Task: estimate the r2SCAN result for Sr3Ga2Si2 (Immm).
Answer: colour CIELAB (L*) 71, colour CIELAB (a*) -2, colour CIELAB (b*) -2 and colour CIELAB (C*) 3

Task: estimate the r2SCAN+rVV10 result for the (001) surface of CrPSe3S (C2/m) (ending in 2 Se over Se, from the bulk band edges).
Answer: surface ionization energy 5.7 eV

Task: estimate the PBEsol result for a (11-20) slab of Hf2Ta2C3 (R3m) (4.8 Å thick film).
Answer: density of states within about 0.2 eV of the Fermi level 0.732 states/eV per atom

Task: estimate the r2SCAN result for Ba6Rh2Pt (P-31m).
Answer: electrons per atom (filled shells, Ba 5p) 6.0, band centre from the Fermi level (filled shells, Ba 5p) -13.88 eV, electrons per atom (filled shells, Rh 4d) 9.1, band centre from the Fermi level (filled shells, Rh 4d) -1.54 eV, electrons per atom (filled shells, Pt 5d) 9.6 and band centre from the Fermi level (filled shells, Pt 5d) -2.63 eV

Task: estimate the r2SCAN result for CaYAu2In4 (Amm2).
Answer: width of hyperbolic range 0.00 eV and mean interband ε2 from 800 to 2500 nm 32

Task: estimate the r2SCAN+rVV10 result for YSc2Te4 (C2/m).
Answer: shear modulus 26.3 GPa, Young's modulus 66.8 GPa, Poisson ratio 0.27, density 5.38 g/cm³, hydrostatic bulk modulus 47.8 GPa and universal anisotropy index 0.16

Task: estimate the r2SCAN+rVV10 result for Ag3SbBr2Cl6 (C2/m).
Answer: energy above hull 43 meV/atom, cohesive energy 2.62 eV/atom, density 4.44 g/cm³ and formation energy with spin-orbit coupling -0.688 eV/atom

Q: What does HSE06 with spin–orbit coupling give for electrons in the conduction band of titanium aluminium carbide 312 MAX phase?
A: The Seebeck coefficient at 600 K (doping 1e+18 per cm³) is 10 μV/K, the Seebeck coefficient at 600 K (doping 1e+19 per cm³) is 10 μV/K and the Seebeck coefficient at 600 K (doping 1e+20 per cm³) is 10 μV/K.

Q: What does r2SCAN+rVV10 give for ordered Rb0.5Li0.5GaBr4 (R-3)?
A: The energy above hull is 1 meV/atom, the cohesive energy is 2.99 eV/atom and the density is 4.04 g/cm³.

Q: What does r2SCAN+rVV10 give for Pnnm CaCl2(010) on Fd-3m Ge(100)?
A: The work of separation is 0.404 J/m², the shortest distance across is 2.58 Å and the interface dipole is 0.500 eV.

Q: What does r2SCAN+rVV10 give for C10H2Cl4F3NO2 (P-1)?
A: The mean Bader charge (C) is 0.60 e, the mean Bader charge (H) is 0.13 e, the mean Bader charge (O) is -1.19 e, the mean Bader charge (N) is -1.27 e, the mean Bader charge (Cl) is -0.14 e and the mean Bader charge (F) is -0.68 e.

Task: estimate the r2SCAN result for LaMg3 (Fm-3m).
Answer: electrons per atom (filled shells, La 5d) 3.6, band centre from the Fermi level (filled shells, La 5d) -1.45 eV, electrons per atom (filled shells, La 4f) 0.1 and band centre from the Fermi level (filled shells, La 4f) -0.68 eV